Calculated properties

Compound; Space group; Functional; Remark; Result
Ag2S3; Fdd2; HSEsol; -; "volume of the unit cell (40 atoms) 926.0 Å³; volume per atom 23.15 Å³"
BiNaRb2Cl6; Fm-3m; r²SCAN+rVV10; -; "volume of the unit cell (Z = 4) 1219 Å³; volume per atom 30.48 Å³"
ZnBaSeTe; R3m; PBE; -; volume of the unit cell (hexagonal axes, Z = 3) 376.1 Å³
NbTi3C4; Cmmm; r2SCAN; -; volume of the unit cell (16 atoms) 166.9 Å³
Hg3S2Te; Imm2; PBEsol; doubtful: it relaxed to a cell whose proportions differ from the given one's by over 8%; "volume of the unit cell (Z = 2) 339.4 Å³; volume per atom 28.28 Å³"
ZnSnN2 (zinc tin nitride); P-6m2; PBE+D3(BJ); -; "volume of the unit cell (Z = 1) 59.05 Å³; volume per atom 14.76 Å³"
ScHg2RbTe4; I222; PET-OMAD-S+D3(BJ) (machine-learned potential); -; "volume of the unit cell 532.8 Å³; number of atoms in the cell 16; volume per atom 33.30 Å³"
C3H6N10O2; Pc; r²SCAN+rVV10; -; "volume of the unit cell 413.7 Å³; number of atoms in the cell 42"
Ti4CuGa5; P4/mmm; r2SCAN; -; "volume of the unit cell 149.7 Å³; number of atoms in the cell 10"
Hg9O6Br2; P1; r²SCAN+D4; -; volume of the unit cell (17 atoms) 334.7 Å³
4H-copper; -; LAK; -; volume of the unit cell (4 atoms) 48.81 Å³
Rb3K3Au2O2; P-4m2; SevenNet-0 (machine-learned potential); -; "volume of the unit cell 329.0 Å³; number of formula units Z 1"
C15 Co2Zr; -; r2SCAN; -; "volume of the unit cell 320.1 Å³; number of formula units Z 8"
tetragonal V2O5P; -; r2SCAN; -; "volume of the unit cell 359.0 Å³; number of atoms in the cell 32"
Sn3In5Au4Pd2; P1; PBEsol; -; "volume of the unit cell (14 atoms) 307.1 Å³; volume per atom 21.94 Å³"
ZrHfBa2Se6; P-3m1; PBE; -; "volume of the unit cell 290.0 Å³; number of formula units Z 1"